DFT results

vdW-DF-cx gives hexagonal LuScH2Br4 in P-6 (remark: doubtful: it includes the strain energy of another functional's geometry) an energy relative to the P-6m2 order of -1.825 meV/atom.

DFT (PBEsol) predicts that trigonal AuBiAs in P3m1 has a lowest optical phonon at the zone centre (negative if imaginary) of 63.19 cm⁻¹.

HSE06 + spin-orbit coupling predicts that triclinic In5SnSb3Te in P1 has an electron mass in the lightest direction of 0.016 m_e, an electron mass in the heaviest direction of 0.020 m_e, an electron density of states mass of 0.014 m_e and an effective density of conduction states at 300 K of 3.9e+16 per cm³.

DFT-LDA gives tetragonal K2GaH5 in P4/mmm a shear modulus (Hill average) of 18.19 GPa, a Young's modulus (Hill average) of 44.42 GPa, an elastic constant C11 of 51.35 GPa, an elastic constant C12 of 2.20 GPa, an elastic constant C13 of 15.36 GPa and an elastic constant C33 of 82.68 GPa.